Crystal & Space group & Method & Result \\
\hline
orthorhombic gallium vanadate & Cmcm, orthorhombic & r²SCAN & r.m.s. amplitude of vibration of gallium parallel to the a axis at 298 K 0.070 Å; rms vibrational amplitude of Ga in the b direction at 298 K 0.071 Å; r.m.s. amplitude of thermal vibration of Ga along the c-axis at T = 298 K 0.062 Å; r.m.s. amplitude of vibration of vanadium parallel to the a axis at 298 K 0.057 Å; rms vibrational amplitude of V in the b direction at 298 K 0.061 Å; r.m.s. amplitude of thermal vibration of V along the c-axis at T = 298 K 0.068 Å \\
monoclinic Na₂TcBr₆ & P2₁/c, monoclinic & r2SCAN+rVV10 & r.m.s. amplitude of vibration of sodium parallel to the a axis at 298 K 0.192 Å; rms vibrational amplitude of Na in the b direction at 298 K 0.180 Å; r.m.s. amplitude of thermal vibration of Na along the c-axis at T = 298 K 0.233 Å; r.m.s. amplitude of vibration of technetium parallel to the a axis at 298 K 0.130 Å; rms vibrational amplitude of Tc in the b direction at 298 K 0.121 Å; r.m.s. amplitude of thermal vibration of Tc along the c-axis at T = 298 K 0.122 Å \\
ZnNiGeO4 & P4122 & r2SCAN+U & r.m.s. amplitude of thermal vibration of O along the c-axis at T = 298 K 0.068 Å; square root of the mean-square displacement (MSD) of O along an axis normal to c at 298 K 0.066 Å \\
orthorhombic Cu₃NbSe₂S₂ & Cmm2, orthorhombic & r²SCAN & r.m.s. amplitude of vibration of selenium parallel to the a axis at 298 K 0.091 Å; rms vibrational amplitude of Se in the b direction at 298 K 0.107 Å; r.m.s. amplitude of thermal vibration of Se along the c-axis at T = 298 K 0.100 Å; r.m.s. amplitude of vibration of sulfur parallel to the a axis at 298 K 0.103 Å; rms vibrational amplitude of S in the b direction at 298 K 0.094 Å; r.m.s. amplitude of thermal vibration of S along the c-axis at T = 298 K 0.099 Å \\
monoclinic LGBO & P2₁/c, monoclinic & r²SCAN & r.m.s. amplitude of vibration of boron parallel to the a axis at 298 K 0.080 Å; rms vibrational amplitude of B in the b direction at 298 K 0.078 Å; r.m.s. amplitude of thermal vibration of B along the c-axis at T = 298 K 0.087 Å; r.m.s. amplitude of vibration of oxygen parallel to the a axis at 298 K 0.094 Å; rms vibrational amplitude of O in the b direction at 298 K 0.090 Å; r.m.s. amplitude of thermal vibration of O along the c-axis at T = 298 K 0.109 Å \\
monoclinic CaCuP₂O₇ & P2₁/c, monoclinic & r²SCAN & r.m.s. amplitude of vibration of calcium parallel to the a axis at 298 K 0.084 Å; rms vibrational amplitude of Ca in the b direction at 298 K 0.094 Å; r.m.s. amplitude of thermal vibration of Ca along the c-axis at T = 298 K 0.094 Å; r.m.s. amplitude of vibration of copper parallel to the a axis at 298 K 0.085 Å; rms vibrational amplitude of Cu in the b direction at 298 K 0.076 Å; r.m.s. amplitude of thermal vibration of Cu along the c-axis at T = 298 K 0.075 Å \\
K3Cu3P2 & R-3m & r²SCAN & r.m.s. amplitude of thermal vibration of K along the c-axis at T = 298 K 0.160 Å; square root of the mean-square displacement (MSD) of K along an axis normal to c at 298 K 0.160 Å; r.m.s. amplitude of thermal vibration of Cu along the c-axis at T = 298 K 0.128 Å; square root of the mean-square displacement (MSD) of Cu along an axis normal to c at 298 K 0.143 Å; r.m.s. amplitude of thermal vibration of P along the c-axis at T = 298 K 0.117 Å; square root of the mean-square displacement (MSD) of P along an axis normal to c at 298 K 0.133 Å \\
tetragonal HfP₂S₆ & P4₂/m, tetragonal & r²SCAN & r.m.s. amplitude of thermal vibration of Hf along the c-axis at T = 298 K 0.090 Å; square root of the mean-square displacement (MSD) of Hf along an axis normal to c at 298 K 0.116 Å; r.m.s. amplitude of thermal vibration of P along the c-axis at T = 298 K 0.091 Å; square root of the mean-square displacement (MSD) of P along an axis normal to c at 298 K 0.113 Å; r.m.s. amplitude of thermal vibration of S along the c-axis at T = 298 K 0.118 Å; square root of the mean-square displacement (MSD) of S along an axis normal to c at 298 K 0.133 Å \\
monoclinic SrMgP₃O₂N₅ & P2₁/c, monoclinic & r²SCAN & r.m.s. amplitude of vibration of phosphorus parallel to the a axis at 298 K 0.056 Å; rms vibrational amplitude of P in the b direction at 298 K 0.059 Å; r.m.s. amplitude of thermal vibration of P along the c-axis at T = 298 K 0.060 Å; r.m.s. amplitude of vibration of oxygen parallel to the a axis at 298 K 0.079 Å; rms vibrational amplitude of O in the b direction at 298 K 0.077 Å; r.m.s. amplitude of thermal vibration of O along the c-axis at T = 298 K 0.087 Å \\
rhombohedral CaNiF₆ & R-3, rhombohedral & r2SCAN+U & r.m.s. amplitude of thermal vibration of Ca along the c-axis at T = 298 K 0.121 Å; square root of the mean-square displacement (MSD) of Ca along an axis normal to c at 298 K 0.140 Å; r.m.s. amplitude of thermal vibration of Ni along the c-axis at T = 298 K 0.096 Å; square root of the mean-square displacement (MSD) of Ni along an axis normal to c at 298 K 0.111 Å; r.m.s. amplitude of thermal vibration of F along the c-axis at T = 298 K 0.160 Å; square root of the mean-square displacement (MSD) of F along an axis normal to c at 298 K 0.159 Å \\
SrGe2O5 & Cmce & r²SCAN & r.m.s. amplitude of vibration of strontium parallel to the a axis at 298 K 0.079 Å; rms vibrational amplitude of Sr in the b direction at 298 K 0.085 Å; r.m.s. amplitude of thermal vibration of Sr along the c-axis at T = 298 K 0.107 Å; r.m.s. amplitude of vibration of germanium parallel to the a axis at 298 K 0.058 Å; rms vibrational amplitude of Ge in the b direction at 298 K 0.059 Å; r.m.s. amplitude of thermal vibration of Ge along the c-axis at T = 298 K 0.067 Å \\
orthorhombic Mg₅(BO₃)₃F & Pnma, orthorhombic & r²SCAN & r.m.s. amplitude of vibration of magnesium parallel to the a axis at 298 K 0.072 Å; rms vibrational amplitude of Mg in the b direction at 298 K 0.069 Å; r.m.s. amplitude of thermal vibration of Mg along the c-axis at T = 298 K 0.070 Å; r.m.s. amplitude of vibration of boron parallel to the a axis at 298 K 0.069 Å; rms vibrational amplitude of B in the b direction at 298 K 0.068 Å; r.m.s. amplitude of thermal vibration of B along the c-axis at T = 298 K 0.060 Å \\
Na2UO4 & Pbam & r²SCAN & r.m.s. amplitude of vibration of oxygen parallel to the a axis at 298 K 0.102 Å; rms vibrational amplitude of O in the b direction at 298 K 0.107 Å; r.m.s. amplitude of thermal vibration of O along the c-axis at T = 298 K 0.093 Å \\
monoclinic K₂(HCO₃)F·H₂O & P2₁/m, monoclinic & r²SCAN & r.m.s. amplitude of vibration of fluorine parallel to the a axis at 298 K 0.151 Å; rms vibrational amplitude of F in the b direction at 298 K 0.183 Å; r.m.s. amplitude of thermal vibration of F along the c-axis at T = 298 K 0.143 Å \\
trigonal LaAl(PO₄)₂ & P-3, trigonal & r²SCAN & r.m.s. amplitude of thermal vibration of La along the c-axis at T = 298 K 0.065 Å; square root of the mean-square displacement (MSD) of La along an axis normal to c at 298 K 0.105 Å; r.m.s. amplitude of thermal vibration of Al along the c-axis at T = 298 K 0.064 Å; square root of the mean-square displacement (MSD) of Al along an axis normal to c at 298 K 0.065 Å; r.m.s. amplitude of thermal vibration of P along the c-axis at T = 298 K 0.066 Å; square root of the mean-square displacement (MSD) of P along an axis normal to c at 298 K 0.061 Å \\
tetragonal BaMn₂Sn₂ & I4/mmm, tetragonal & r²SCAN & r.m.s. amplitude of thermal vibration of Ba along the c-axis at T = 298 K 0.107 Å; square root of the mean-square displacement (MSD) of Ba along an axis normal to c at 298 K 0.095 Å; r.m.s. amplitude of thermal vibration of Mn along the c-axis at T = 298 K 0.097 Å; square root of the mean-square displacement (MSD) of Mn along an axis normal to c at 298 K 0.119 Å; r.m.s. amplitude of thermal vibration of Sn along the c-axis at T = 298 K 0.101 Å; square root of the mean-square displacement (MSD) of Sn along an axis normal to c at 298 K 0.103 Å \\
LiTbO2 & Pnma & r²SCAN & r.m.s. amplitude of vibration of oxygen parallel to the a axis at 298 K 0.079 Å; rms vibrational amplitude of O in the b direction at 298 K 0.080 Å; r.m.s. amplitude of thermal vibration of O along the c-axis at T = 298 K 0.077 Å \\
tetragonal CoGaCrO₄ & P4₁22, tetragonal & r2SCAN+U & r.m.s. amplitude of thermal vibration of O along the c-axis at T = 298 K 0.067 Å; square root of the mean-square displacement (MSD) of O along an axis normal to c at 298 K 0.067 Å \\
DyAlO3 & Pnma & r²SCAN & r.m.s. amplitude of vibration of dysprosium parallel to the a axis at 298 K 0.060 Å; rms vibrational amplitude of Dy in the b direction at 298 K 0.059 Å; r.m.s. amplitude of thermal vibration of Dy along the c-axis at T = 298 K 0.060 Å; r.m.s. amplitude of vibration of aluminum parallel to the a axis at 298 K 0.057 Å; rms vibrational amplitude of Al in the b direction at 298 K 0.054 Å; r.m.s. amplitude of thermal vibration of Al along the c-axis at T = 298 K 0.056 Å \\
orthorhombic MnOSe & Pnma, orthorhombic & r2SCAN+rVV10 & r.m.s. amplitude of vibration of selenium parallel to the a axis at 298 K 0.083 Å; rms vibrational amplitude of Se in the b direction at 298 K 0.085 Å; r.m.s. amplitude of thermal vibration of Se along the c-axis at T = 298 K 0.105 Å \\
triclinic MgZr(PO₄)₂·4H₂O & P-1, triclinic & r²SCAN & r.m.s. amplitude of vibration of oxygen parallel to the a axis at 298 K 0.114 Å; rms vibrational amplitude of O in the b direction at 298 K 0.115 Å; r.m.s. amplitude of thermal vibration of O along the c-axis at T = 298 K 0.115 Å \\
La2ScRhO6 & P21/c & r²SCAN & r.m.s. amplitude of vibration of lanthanum parallel to the a axis at 298 K 0.074 Å; rms vibrational amplitude of La in the b direction at 298 K 0.074 Å; r.m.s. amplitude of thermal vibration of La along the c-axis at T = 298 K 0.074 Å; r.m.s. amplitude of vibration of scandium parallel to the a axis at 298 K 0.063 Å; rms vibrational amplitude of Sc in the b direction at 298 K 0.063 Å; r.m.s. amplitude of thermal vibration of Sc along the c-axis at T = 298 K 0.064 Å \\
laurionite-type lead hydroxide bromide & - & r²SCAN & r.m.s. amplitude of vibration of lead parallel to the a axis at 298 K 0.143 Å; rms vibrational amplitude of Pb in the b direction at 298 K 0.131 Å; r.m.s. amplitude of thermal vibration of Pb along the c-axis at T = 298 K 0.162 Å; r.m.s. amplitude of vibration of oxygen parallel to the a axis at 298 K 0.129 Å; rms vibrational amplitude of O in the b direction at 298 K 0.132 Å; r.m.s. amplitude of thermal vibration of O along the c-axis at T = 298 K 0.138 Å \\
YSc(AsO4)2 & I-4m2 & r²SCAN & r.m.s. amplitude of thermal vibration of Y along the c-axis at T = 298 K 0.057 Å; square root of the mean-square displacement (MSD) of Y along an axis normal to c at 298 K 0.065 Å; r.m.s. amplitude of thermal vibration of Sc along the c-axis at T = 298 K 0.067 Å; square root of the mean-square displacement (MSD) of Sc along an axis normal to c at 298 K 0.075 Å; r.m.s. amplitude of thermal vibration of As along the c-axis at T = 298 K 0.052 Å; square root of the mean-square displacement (MSD) of As along an axis normal to c at 298 K 0.066 Å \\
rhombohedral RbLaO₂ & R-3m, rhombohedral & r²SCAN & r.m.s. amplitude of thermal vibration of Rb along the c-axis at T = 298 K 0.111 Å; square root of the mean-square displacement (MSD) of Rb along an axis normal to c at 298 K 0.131 Å; r.m.s. amplitude of thermal vibration of La along the c-axis at T = 298 K 0.095 Å; square root of the mean-square displacement (MSD) of La along an axis normal to c at 298 K 0.069 Å; r.m.s. amplitude of thermal vibration of O along the c-axis at T = 298 K 0.101 Å; square root of the mean-square displacement (MSD) of O along an axis normal to c at 298 K 0.096 Å \\
monoclinic Ca₂Pd₂Al & C2/c, monoclinic & r²SCAN & r.m.s. amplitude of vibration of aluminum parallel to the a axis at 298 K 0.098 Å; rms vibrational amplitude of Al in the b direction at 298 K 0.102 Å; r.m.s. amplitude of thermal vibration of Al along the c-axis at T = 298 K 0.089 Å \\
CaPtSbO6 & P-31c & r²SCAN & r.m.s. amplitude of thermal vibration of Ca along the c-axis at T = 298 K 0.079 Å; square root of the mean-square displacement (MSD) of Ca along an axis normal to c at 298 K 0.086 Å; r.m.s. amplitude of thermal vibration of Pt along the c-axis at T = 298 K 0.072 Å; square root of the mean-square displacement (MSD) of Pt along an axis normal to c at 298 K 0.058 Å; r.m.s. amplitude of thermal vibration of Sb along the c-axis at T = 298 K 0.078 Å; square root of the mean-square displacement (MSD) of Sb along an axis normal to c at 298 K 0.064 Å \\
La2ZnCoO6 & R-3 & r2SCAN+U & r.m.s. amplitude of thermal vibration of O along the c-axis at T = 298 K 0.099 Å; square root of the mean-square displacement (MSD) of O along an axis normal to c at 298 K 0.089 Å \\
triclinic AlVO₃ & P-1, triclinic & r2SCAN+U & r.m.s. amplitude of vibration of oxygen parallel to the a axis at 298 K 0.063 Å; rms vibrational amplitude of O in the b direction at 298 K 0.062 Å; r.m.s. amplitude of thermal vibration of O along the c-axis at T = 298 K 0.065 Å \\
orthorhombic Ba₃AlO₄ & Pnma, orthorhombic & r²SCAN & r.m.s. amplitude of vibration of oxygen parallel to the a axis at 298 K 0.113 Å; rms vibrational amplitude of O in the b direction at 298 K 0.107 Å; r.m.s. amplitude of thermal vibration of O along the c-axis at T = 298 K 0.115 Å \\
Sr6CdHf(BO3)6 & R-3 & r²SCAN & r.m.s. amplitude of thermal vibration of Sr along the c-axis at T = 298 K 0.089 Å; square root of the mean-square displacement (MSD) of Sr along an axis normal to c at 298 K 0.092 Å; r.m.s. amplitude of thermal vibration of Cd along the c-axis at T = 298 K 0.080 Å; square root of the mean-square displacement (MSD) of Cd along an axis normal to c at 298 K 0.086 Å; r.m.s. amplitude of thermal vibration of Hf along the c-axis at T = 298 K 0.062 Å; square root of the mean-square displacement (MSD) of Hf along an axis normal to c at 298 K 0.069 Å \\
triclinic C₂H₇GdO₈S & P-1, triclinic & r2SCAN+rVV10 & r.m.s. amplitude of vibration of sulfur parallel to the a axis at 298 K 0.074 Å; rms vibrational amplitude of S in the b direction at 298 K 0.094 Å; r.m.s. amplitude of thermal vibration of S along the c-axis at T = 298 K 0.089 Å \\